At the r²SCAN level, pyrochlore Tl$_2$Pt$_2$O$_7$ shows a shear modulus of 93.4 GPa, a modulus of elasticity of 242 GPa, a Poisson's coefficient ν of 0.30, a density of 11.4 g cm⁻³, a bulk modulus −V(∂P/∂V) of 199 GPa and an A^U of 0.00. At the r²SCAN+U level, cubic CsLaFe$_{12}$O$_{20}$ (space group F23, no. 196) shows a shear modulus of 29 GPa and a modulus of elasticity of 77 GPa. According to r²SCAN+U, BaLaCoO4 (space group Cm) has a shear modulus of 58.7 GPa, a modulus of elasticity of 153 GPa, a Poisson's coefficient ν of 0.30, a density of 6.74 g cm⁻³, a bulk modulus −V(∂P/∂V) of 130 GPa and an A^U of 0.28. According to r²SCAN+rVV10, cubic RhPSe (space group P2$_1$3, no. 198) has a shear modulus of 106 GPa and a modulus of elasticity of 263 GPa.